Calculations on PdCuSb4 (space group P4/mmm) with vdW-DF2 yield a density of states within about 0.2 eV of the Fermi level of 0.420 states/eV per atom.